Within r2SCAN, IrGe in P63/mmc, no. 194 is found to have an interband ε2 at 3 eV of 8.5 and an interband ε2 at 5 eV of 9.8.